DFT results

Task: estimate the r2SCAN+rVV10 result for Ga2GeTe in I-42d, No. 122.
Answer: one-dimensional rms displacement of Ga atoms at 298 K 0.109 Å, one-dimensional rms displacement of Ge atoms at 298 K 0.101 Å and one-dimensional rms displacement of Te atoms at 298 K 0.097 Å

Q: What does DFT-r2SCAN give for Ir3S8 in R-3, No. 148?
A: The largest site-resolved magnetic moment is 0.22 Bohr magnetons, the saturation magnetization is 0.00 T and the energetic preference for ferromagnetism over the lowest-lying alternative ordering is -17 meV per magnetic atom.